Within HSE06, the Cd(3d5/2) photoemission peak of Cd₄Te₃Se in P4̄3m is found to have a binding energy below the valence band edge of 402.09 eV.
The O(1s) photoemission peak of MnSiO₃ clinopyroxene was studied in HSE06, where its binding energy below the valence band edge equals 529.12 eV.